First-principles data

| Compound | Space group | Case | Method | Remark | Result |
|---|---|---|---|---|---|
| Ti₂Pt₂InAl | P6̄m2, hexagonal | - | r2SCAN | - | states at Fermi level with spin-orbit coupling 0.56 per eV per atom |
| NaCuCl2 | Pnma | - | r2SCAN | - | hole mass (along a) 2.7 m_e; hole mass (along c) 6.5 m_e; hole mass (along b) 8.7 m_e |
| LuIr₂(100) (Fd3̄m)/AlInN₂(010) (Pmc2₁) [wurtzite (10-10)] interface | - | - | r2SCAN+rVV10 with HSE06 band edges | this method failed a lab check: a barrier's change between two metals on one substrate | electron barrier 1.03 eV; hole barrier 1.48 eV |
| CsKIn₂O₂ | Cm, monoclinic | +1.2% shear, axes [001] and [010] | r2SCAN | - | lowest optical phonon at the zone centre (negative if imaginary) 54.22 cm⁻¹ |
| Zr₂Cu₂GeSiP₂ | P4̄m2, tetragonal | - | r2SCAN | - | unscreened plasma energy of free electrons 3.09 eV; least unscreened plasma energy over polarisations 2.03 eV; lowest plasmon 18.52 eV; sunlight absorbed by an opaque piece 49 %; daylight through a 10 nm film 23 %; width of hyperbolic range 0.00 eV |
| Ta₂Re | I4/mmm, tetragonal | - | HSE06 | - | density of states within about 0.2 eV of the Fermi level 0.271 states/eV per atom; mean Fermi velocity 8.603 10⁵ m/s; shear modulus (Hill average) 149.6 GPa; Young's modulus (Hill average) 378.7 GPa; elastic constant C11 507.5 GPa; elastic constant C12 156.1 GPa |
| Pt₂PdTeSe₅ | Cm, monoclinic | - | HSEsol | doubtful | density of states within about 0.2 eV of the Fermi level 0.155 states/eV per atom |
| Ti₃GaCN | P3̄m1, trigonal | - | r2SCAN | - | colour CIELAB (L*) 78; colour CIELAB (a*) -1; colour CIELAB (b*) 3; colour CIELAB (C*) 3 |
| Sr₂Zn₂SnN₄ | R3̄m, rhombohedral | - | HSE06 | - | theoretical least direct gap 1.55 eV |
| Ti₂AlC | R3m, rhombohedral | Al 2p photoelectron line, reference: aluminium, in space group 225 | r2SCAN | - | binding energy from the Fermi level 71.90 eV; binding energy shift -0.80 eV; initial state part of the shift -0.90 eV; screening part of the shift 0.10 eV |
| KTiF₅ | Immm, orthorhombic | at the lattice parameters of KZrF₅ | SG4 | - | mean electronic relative permittivity 1.993; long-wavelength refractive index (mean over directions) 1.412 |
| Pb₂YSbO₆ | C2/c, monoclinic | - | r2SCAN | - | mean on site force constant (Pb) 95 N/m; mean on site force constant (Y) 228 N/m; mean on site force constant (Sb) 540 N/m; mean on site force constant (O) 169 N/m |